Calculated properties

formula  symmetry  method  unit-cell volume (Z = 1) [Å³]
orthorhombic Ni3Cu3InSn  Pmm2  DFT-r2SCAN  119.7